First-principles data

Al₂H₃F₃ (space group R32, No. 155) by r²SCAN => total magnetic moment per formula unit 0.00 Bohr magnetons
KZn₂ScTe₄ (space group C2/m, No. 12) by r²SCAN => total magnetic moment per formula unit 0.00 Bohr magnetons
LaO(O2) (space group Cmcm) by r²SCAN (remark: the magnetic order is undecided) => total magnetic moment per formula unit 0.00 Bohr magnetons
Sr₈Y₄CuW₃O₂₄ (space group P1̄, No. 2) by r2SCAN+U+rVV10 => total magnetic moment per formula unit 0.00 Bohr magnetons
TlInCl₂ (space group P2₁3, No. 198) by r2SCAN+rVV10 => total magnetic moment per formula unit 0.00 Bohr magnetons
Co₃NiCu₃ (space group I4mm, No. 107) by r²SCAN (remark: another spin order may be lower) => total magnetic moment per formula unit 6.05 Bohr magnetons
AcCuF₆ (space group R3̄m, No. 166) by HSE (remark: not the ground state) => total magnetic moment per formula unit 2.0 Bohr magnetons
CoPt₂Ni (space group R3̄m, No. 166) by r2SCAN+rVV10 (remark: another spin order may be lower) => total magnetic moment per formula unit 3.35 Bohr magnetons
KLi2BO3 (space group Pnma) by r2SCAN+rVV10 => total magnetic moment per formula unit 0.00 Bohr magnetons
Fe₃Pd₁₃ (space group Im3̄m, No. 229) by r²SCAN => total magnetic moment per formula unit 14.28 Bohr magnetons
EuCoGe₃ (space group I4mm, No. 107) by GGA-PBEsol (remark: other calculations of this phase find no net moment) => total magnetic moment per formula unit 6.65 Bohr magnetons
TiCrCN (space group R3m, No. 160) by r²SCAN (remark: not the ground state) => total magnetic moment per formula unit 2.38 Bohr magnetons
PbSb2O6-type SrSb₂O₆ by r2SCAN+rVV10 => total magnetic moment per formula unit 0.00 Bohr magnetons
NaZrReH₆ (space group F4̄3m, No. 216) by r²SCAN => total magnetic moment per formula unit 0.00 Bohr magnetons
GdHg₈Zn₇PSe₈S₇ (space group R3m, No. 160) by r2SCAN+rVV10 (remark: the magnetic order is undecided) => total magnetic moment per formula unit 7.00 Bohr magnetons
Ti₄MoCo₅ (space group P4/mmm, No. 123) by r²SCAN => total magnetic moment per formula unit 5.01 Bohr magnetons